Task: estimate the r²SCAN result for BaZnBe2O4 (space group P-62c).
Answer: bulk modulus 130 GPa